Calculated properties

Q: What does HSE06 give for YCuPO (No. 129)?
A: The calculated electronic band gap is 0.00 eV.

Q: What does r2SCAN give for tetragonal perovskite KNbO3?
A: The energy above the convex hull is 0.0 meV/atom, the crystal binding energy relative to isolated atoms is 5.94 eV/atom and the crystallographic density Dx is 4.60 g/cm3.
Measurements on KNbO3 (Amm2) find a density of 4630 kg/m³ (single crystal).

Task: estimate the r2SCAN+U shifted to the HSE06 gap result for NiSeO2 (No. 1).
Answer: calculated optical absorption onset relative to Eg 0.24 eV, energy at which direct absorption first reaches 10 per micrometre 2.75 eV, α at 589 nm (direct transitions only) 0.00 per μm and ideal solar cell efficiency η (thickness L = 0.5 μm, direct absorption) 10.4 %

Q: What does r2SCAN give for CaAuInAl (No. 36)?
A: The unscreened free-carrier plasma energy ħω_p is 4.51 eV, the lowest principal unscreened plasma frequency is 4.01 eV, the lowest plasmon energy is 12.20 eV, the Q_LSP (−ε′/ε″) at 633 nm is 0.04, the opaque-surface solar absorptance α_sol is 41 % and the light transmittance τv of a 10 nm layer is 21 %.

Task: estimate the r2SCAN result for LaCoZn (P-62m).
Answer: average Bader volume per La atom 22.5 Å³, average Bader volume per Co atom 19.2 Å³ and average Bader volume per Zn atom 18.8 Å³

Task: estimate the r2SCAN result for ScSeS (C2/m) (at 300 K).
Answer: median group velocity of heat-carrying phonons along the direction of lowest thermal conductivity 1.6 km s⁻¹ and median τ of heat-carrying phonons along the direction of lowest κ 25 ps

Q: What does HSE06+SOC give for electron transport in Ba2ZnAsN (No. 11)?
A: The thermoelectric power (TEP) at 900 K with doping of 1e+18 per cubic centimetre is -696 μV/K, the thermoelectric power (TEP) at 900 K with doping of 1e+19 per cubic centimetre is -508 μV/K, the thermoelectric power (TEP) at 900 K with doping of 1e+20 per cubic centimetre is -311 μV/K and the thermoelectric power (TEP) at 900 K with doping of 1e+21 per cubic centimetre is -124 μV/K.

Task: estimate the HSE06 result for BaGe4O9 (P321).
Answer: calculated electronic band gap 5.22 eV

Task: estimate the r2SCAN result for Pd5Ga2Ge (No. 55).
Answer: size of the Ge NMR quadrupolar coupling CQ 37.8 MHz and Ge NQR frequency ν_NQR (highest line) 6.26 MHz

Q: What does r2SCAN+rVV10 with HSE06 band edges give for Te on S's site in Ag2GeTe2S (Cmc21) (in the growth that favours it most) (remark: Its formation energy is below zero at every Fermi level, so either the crystal takes up this defect in bulk, or a competing phase that would limit it isn't listed)?
A: The energy of defect formation with the Fermi level at the gap centre is -0.11 eV.

Q: What does r2SCAN+rVV10 give for TaN (10-10) [P-62m]/GaF3 (01-12) [R-3c] (remark: this method failed a lab check: work of separation)?
A: The work of separation is 2.00 J/m2.

Q: What does r2SCAN+rVV10 give for Cs3La2YTe6 (No. 12)?
A: The E_f is -1.73 eV/atom.

Q: What does r2SCAN+SOC give for Co4Rh5 (No. 139)?
A: The MAE per unit volume is -1.05 MJ/m³, the magnetocrystalline anisotropy (MCA) is -0.19 meV per magnetic atom and the spin magnetization μ₀M is 1.23 T.

Q: What does r2SCAN give for Ca4Cu3Ga (No. 25)?
A: The elastic constant C11 is 47.2 GPa, the elastic constant C12 is 29.3 GPa, the elastic constant C13 is 33.5 GPa, the elastic constant C22 is 70.5 GPa, the elastic constant C23 is 30.3 GPa and the elastic constant C33 is 48.3 GPa.

Task: estimate the r2SCAN+SOC result for Zr2VMn3 (No. 166).
Answer: MAE per unit volume -0.74 MJ/m³, magnetocrystalline anisotropy (MCA) -0.12 meV per magnetic atom and spin magnetization μ₀M 0.48 T

Task: estimate the r2SCAN result for the (0001) surface of Sc2Co3Ir (R-3m) (ending in half a plane of Ir over Sc).
Answer: outward relaxation of surface Ir atoms relative to the slab center -0.14 Å

Q: What does MACE-MPA-0 (machine-learned potential) give for the (001) surface of Ag2SeO4 (No. 70) (9.4-Å-thick slab)?
A: The surface energy σ is 0.33 J/m2.

Q: What does r2SCAN+rVV10 give for the (110) surface of AgInSeS (No. 24)?
A: The surface energy σ is 0.51 J/m2.

Task: estimate the r2SCAN+rVV10 result for In3F5 (Pm).
Answer: calculated electronic band gap 2.32 eV

Q: What does r2SCAN give for Pt12ZnGa3 (No. 123)?
A: The unscreened free-carrier plasma energy ħω_p is 4.50 eV, the lowest principal unscreened plasma frequency is 4.06 eV, the lowest plasmon energy is 21.22 eV, the opaque-surface solar absorptance α_sol is 40 %, the light transmittance τv of a 10 nm layer is 10 % and the width of the hyperbolic region is 0.00 eV.

Q: What does r2SCAN give for Cu2MoO5 (C2/m)?
A: The compression modulus is 64 GPa.

Q: What does r2SCAN+SOC give for holes in Sr3ScRhO6 (R-3c)?
A: The thermoelectric power (TEP) at 300 K with doping of 1e+18 per cubic centimetre is 678 μV/K, the thermoelectric power (TEP) at 300 K with doping of 1e+19 per cubic centimetre is 481 μV/K, the thermoelectric power (TEP) at 300 K with doping of 1e+20 per cubic centimetre is 291 μV/K and the thermoelectric power (TEP) at 300 K with doping of 1e+21 per cubic centimetre is 134 μV/K.

Q: What does r2SCAN give for Mn2NiN (No. 194)?
A: The magnetic moment is 0.00 μ_B/atom.

Q: What does PBEsol give for C14 CeOs2 (P63/mmc)?
A: The calculated electronic band gap is 0.00 eV.
When CeOs2 (P63/mmc) is measured, the band gap is 0 eV (C14 (MgZn2 type), a metal, no gap).

Q: What does r2SCAN+rVV10 give for Bi3AsSe3 (No. 11)?
A: The shear elastic modulus is 15.7 GPa, the E-modulus is 40.1 GPa, the Poisson's coefficient ν is 0.27, the crystallographic density Dx is 7.49 g/cm3, the bulk modulus is 27.6 GPa and the elastic anisotropy (universal index) is 3.6.

Task: estimate the LDA (VWN) result for YAlO3 (Pnma) (+2.4% uniaxial strain along [100]).
Answer: calculated Eg^dir 5.559 eV

Task: estimate the r2SCAN+rVV10 result for amorphous Si51Ca49 oxide (remark: a learned potential made the glass).
Answer: Cahill-Pohl minimum thermal conductivity at 300 K 1.0 W/(m·K), κ_min (Cahill-Pohl, high-T limit) 1.2 W/(m·K), longitudinal sound velocity vl 5.87 km s⁻¹ and transverse elastic wave velocity 3.12 km s⁻¹

Q: What does r2SCAN+U give for Mg2VO3 (No. 71) (T = 300 K)?
A: The lattice thermal conductivity (κl) along [100] is 39 W/(m·K), the phonon thermal conductivity along b is 35 W/(m·K) and the lattice thermal conductivity along [001] is 31 W/(m·K).

Q: What does r2SCAN+U give for MoO(PO4) (Cc) (at 300 K)?
A: The lattice thermal conductivity is 5.3 W/(m·K), the κL (isotopically pure) is 5.3 W/(m·K), the phonon thermal conductivity κph in grains of size 100 nm is 3.7 W/(m·K), the phonon thermal diffusivity Dph is 2.4 mm²/s, the CV per unit volume is 2.19 MJ/(m³ K) and the heat-capacity-weighted anharmonic phonon linewidth as a percentage of frequency is 1.7.

Task: estimate the r2SCAN result for Mg4RhPd2Au (R-3m).
Answer: ωp 6.41 eV, rms electron group velocity at EF 7.80 ×10⁵ m/s, ρλ 10.0 ×10⁻¹⁶ Ω m², minimum plasma energy ħω_p 6.27 eV, maximum Drude plasma frequency 6.48 eV and product of resistivity and electron mean free path along the most favourable axis 9.91 ×10⁻¹⁶ Ω m²

Q: What does r2SCAN give for Ti2Ni2SnSb (No. 122)?
A: The average Ti Bader charge is 1.38 e, the average Ni Bader charge is -1.00 e, the average Sn Bader charge is -0.30 e and the average Sb Bader charge is -0.46 e.

Q: What does HSE06 give for triclinic WO3 (P-1)?
A: The calculated Eg (direct) is 2.99 eV.
When it is measured, the band gap is 2.6 eV (δ (triclinic), before transition to ε phase near -40 C).